Formula; Space group; Case; Theory; Mean screening shift of the N 1s core level [eV]
Ti7Nb2N9; Fm-3m; element: N; r2SCAN; -0.04